{"compound": "K2VO2(PO4)", "space_group": "P21/c", "method": "r2SCAN", "formation energy [eV/atom]": -2.5}
{"compound": "Ta3Ru5B2", "space_group": "P4/mbm", "system": "free holes", "method": "HSE06 with spin–orbit coupling", "Seebeck coefficient (1e+18 cm⁻³ doping, 600 K) [μV K⁻¹]": -9, "Seebeck coefficient (1e+19 cm⁻³ doping, 600 K) [μV K⁻¹]": -9, "Seebeck coefficient (1e+20 cm⁻³ doping, 600 K) [μV K⁻¹]": -10, "Seebeck coefficient (1e+21 cm⁻³ doping, 600 K) [μV K⁻¹]": -9}